First-principles data

Compound & Symmetry & Functional & Volume [Å³ per atom] \\
\hline
trigonal Rb$_{4}$HgC$_{16}$ & P-3m1, #164 & r2SCAN & 22 \\